r2SCAN+U predicts that He₂CoFeF₆ (P2/m) has a cell volume of 113.0 Å³ and a number of atoms in the cell of 10.
CHGNet 0.3.0 (machine-learned potential) gives CaMnO₃ (calcium manganite) (Pm3̄m) (remark: not the ground state) a unit cell volume (5 atoms) of 54.97 Å³.
r2SCAN meta-GGA gives CaBiF₇ (Cmcm) a conventional cell volume (36 atoms) of 658.4 Å³ and a volume per atom of 18.29 Å³.
HSE06 hybrid DFT predicts that Fr₂NaLiS₂ (P4̄m2) has a cell volume V (6 atoms) of 178.4 Å³ and a volume per atom of 29.74 Å³.
r2SCAN meta-GGA gives Hf2SnP (P63/mmc) a cell volume (8 atoms) of 163.8 Å³.
r2SCAN meta-GGA gives Au2InSn2Si3 (P-3m1) a unit cell volume (Z = 10) of 1802 Å³.
DFT (PBEsol) gives SrLa₃Pd₄As₄ (C2/m) a volume of the unit cell (24 atoms) of 526.4 Å³.
r2SCAN+rVV10 gives Ge₇SiAs₈Se₈ (C2/c) a cell volume V of 2455 Å³ and a number of formula units Z of 4.
MACE-MPA-0 (machine-learned potential) gives AuIn (Pnma) a conventional cell volume (Z = 4) of 177.2 Å³.
vdW-DF gives Cs2RbRhF6 (R-3) a unit cell volume (hexagonal axes, Z = 3) of 625.2 Å³.
r2SCAN meta-GGA predicts that CoSi (cobalt monosilicide) (Fm3̄m) has a unit-cell volume (Z = 4) of 100.1 Å³ and a volume per atom of 12.51 Å³.
DFT (PBEsol) predicts that MgMn₂F₆ (R3̄) has a volume of the unit cell (hexagonal axes, 27 atoms) of 411.6 Å³ and a volume per atom of 15.24 Å³.
DFT (PBEsol) predicts that ZrHf₃N₄ (C2/m) has a unit cell volume of 184.1 Å³, a number of atoms in the cell of 16 and a volume per atom of 11.50 Å³.
r2SCAN meta-GGA predicts that K₃AgCO₃ (P6₃/mmc) has a conventional cell volume (16 atoms) of 427.5 Å³.
r2SCAN+rVV10 gives RuOCl₂·2H₂O (C2/m) a cell volume of 238.4 Å³ and a number of atoms in the cell of 20.
r2SCAN meta-GGA predicts that V₂CoNi₉ (P4/mmm) has a cell volume (Z = 1) of 129.7 Å³.